Ba2YCo2F11 (P32) by r2SCAN+U -> volume 14.5 Å³/atom
CoMnTe2 (P-4m2) by r2SCAN+rVV10 -> electrons per atom (filled shells, Te 5p) 4.5, band centre from the Fermi level (filled shells, Te 5p) -3.15 eV
KScSnF6 (P3) by r2SCAN -> theoretical least direct gap 5.12 eV, theoretical band gap with spin-orbit coupling 4.88 eV
MoPt2Cu (P4/mmm) by r2SCAN -> field gradient Vzz (Cu) 1.71 ×10²¹ V/m², field gradient's asymmetry (Cu) 0.00
Y2IrCu2 (C2/m) by r2SCAN -> mean Bader basin volume (Y) 16.2 Å³, mean Bader basin volume (Ir) 26.4 Å³, mean Bader basin volume (Cu) 20.0 Å³
HfGaAl (Imma) by r2SCAN -> states at the Fermi level per eV per atom of its element (Hf 5d) 0.51, states at the Fermi level per eV per atom of its element (Ga 4s) 0.013, states at the Fermi level per eV per atom of its element (Ga 4p) 0.036, states at the Fermi level per eV per atom of its element (Al 3p) 0.024
CaRhCu (Pnma) by r2SCAN -> density 6.31 g/cm³, energy above competing phases 184 meV/atom, cohesive energy 3.97 eV/atom, states at Fermi level 0.58 per eV per atom
MnGaGe(001) slab (I4/mmm), slab thickness = 17.2 Å by HSE06 -> theoretical band gap 0.00 eV
CuAu3Ga2 (Pmmn) by r2SCAN -> plasma frequency 6.27 eV, rms Fermi velocity 8.91 ×10⁵ m/s, resistivity times mean free path 11.7 ×10⁻¹⁶ Ω m², lowest plasma frequency 6.04 eV, highest plasma frequency 6.62 eV, resistivity times mean free path along best axis 11.3 ×10⁻¹⁶ Ω m²
BaLa2Co3O9 (P-3) by r2SCAN+U -> nearest neighbours (Co–O) 1.93 Å, nearest neighbours (La–O) 2.56 Å, nearest neighbours (Ba–O) 2.74 Å
P4/mmm Sr2Nb5O9(001) on Pnnm FeAs2(101) by r2SCAN+rVV10 (remark: this method failed a lab check: work of separation) -> work of separation 1.47 J/m²
NiCr2ZrO6 (R3) by r2SCAN+U -> formation energy -2.53 eV/atom
Ca4Nb2O9 (P21/c), W on Nb's site, site 4e at 0.33 0.51 0.16 by r2SCAN with HSE06 band edges -> unpaired electrons (charge +1) 0.00, unpaired electrons (charge 0) 1, unpaired electrons (charge -1) 2, unpaired electrons (charge -2) 3
LiCe2Ag3S6 (C2/m) by r2SCAN -> volume 21.0 Å³/atom
ZnGa2SeSTe2 (P1), (100) in-plane biaxial strain of -2% by r2SCAN -> volume 26.0 Å³/atom
SrV2O6 (C2/c), (100) surface, ending in half a plane of O over O, V, half a plane of O and Sr by r2SCAN -> surface energy 0.34 J/m2